## BaYAgF₆ (space group P3̄1c)
DFT (r2SCAN) results
Frohlich constant for electrons: 6.81
mean energy of the longitudinal polar phonons: 29 meV

## AgAuF4 (space group I4/mcm)
DFT (r2SCAN) results
mean energy of the longitudinal polar phonons: 26 meV

## Mg₂ZnAl₉ (space group P4/mmm)
DFT (r2SCAN) results
density of states at the Fermi level: 0.36 per eV per atom

## CrHfSe₄ (space group P2/m)
r²SCAN+rVV10 results
principal component of the electric field gradient at the chromium site: 2.23 ×10²¹ V/m²
chromium electric field gradient (EFG) asymmetry parameter: 0.31
abs(C_Q) for Cr: 8.09 MHz
Cr NQR frequency ν_NQR (highest line): 4.11 MHz
principal component of the electric field gradient at the hafnium site: -6.88 ×10²¹ V/m²
hafnium electric field gradient (EFG) asymmetry parameter: 0.15

## Ca₂MgMoN₄ (space group Pmn2₁)
DFT (r2SCAN) results
energy above the ground-state hull: 35 meV per atom
cohesive energy: 4.94 eV atom⁻¹
crystallographic density D_x: 3.48 g/cm3

## FeRuP₄ (space group P2/m), hole carriers
HSE06+SOC results
thermopower at 900 K for a doping level of 1e+18 cm⁻³: 662 μV K⁻¹
thermopower at 900 K for a doping level of 1e+19 cm⁻³: 493 μV K⁻¹
thermopower at 900 K for a doping level of 1e+20 cm⁻³: 302 μV K⁻¹
thermopower at 900 K for a doping level of 1e+21 cm⁻³: 147 μV K⁻¹

## tetragonal Na₃PaF₈ (112)/cubic Si (111) interface, coincidence cell 2
r²SCAN+rVV10 results
shortest interatomic distance across the interface: 1.72 Å

## Lu₂TaNbO₈ (space group C2), 1 + 1 superlattice
HSE06+BSE results
remark: doubtful
E_B of the lowest-lying direct exciton: 1.031 eV
E_X (lowest bright state): 5.075 eV
RI at 589 nm (incl. excitons): 2.216

## CuNiPdSe₄ (space group Imma)
r²SCAN+SOC results
net spin magnetization: 0.08 T

## ScAg₅As (space group P4/mmm), on the lattice of ScPd5As
hybrid DFT (HSE06) results
bulk modulus: 206 GPa

## BaDyCuTe₃ (space group Cmcm), (011) slab, terminated by Cu over Te, from the bulk band edges
r²SCAN+rVV10 results
remark: 4f levels left out
E_vac − E_VBM: 5.0 eV

## Y₂CuAu₃ (space group P4mm)
DFT (r2SCAN) results
interband contribution to ε_2 at 3 eV: 13
interband contribution to ε_2 at 5 eV: 7.9